Computed values

Formula, Symmetry, Case, Theory, Remark, V/N [A^3/atom]
HgCd2BeTe4, Pc, -, r2SCAN+rVV10, -, 31.0
La₃Ag₅Zn₆ intermetallic, Immm, -, r2SCAN meta-GGA, -, 20.5
K₂SrZnBi₂ intermetallic, Pmc2₁, -, r2SCAN+rVV10, -, 33.4
Ag16In15OsTe24Se8, P1, -, r2SCAN+rVV10, -, 31.6
calcium yttrium fluoride (CaY₂F₈), C2/m, -, r2SCAN+D3(BJ), -, 15.2
TiSn2Pt2Se10, P3m1, -, r2SCAN+rVV10, -, 23.5
Ta₄WRu₃ intermetallic, P4/mmm, -, r2SCAN meta-GGA, -, 16.0
Cs₃TeO₄F, P4̄3m, -, HSE06 hybrid DFT, -, 26.7
gallium aluminum nitride (GaAl₅N₆), P3m1, -1% uniaxial strain along [0001], r2SCAN meta-GGA, -, 10.5
WMo3S7Se, P3m1, -, r2SCAN+D3(BJ), -, 18.2
LiCeNi4, F-43m, -, r2SCAN meta-GGA, -, 13.5
Mn2PtAl3, Pmmm, spins up-down-up-down, HISS, doubtful: it relaxed to a cell whose proportions differ from the given one's by over 8%, 15.0
scandium cobalt antimonide (Sc₄CoSb), C2/c, -, r2SCAN meta-GGA, -, 21.8
TiB₃N₄, Pm, -, GFN1-xTB (tight binding), -, 7.2
Mg₂ZnSeS₂, Cmc2₁, -, HSE06+D3, -, 22.0
ordered Lu₂P₀.₅As₀.₅Bi, P2/m, -, PET-OMat-S (machine-learned potential), -, 25.9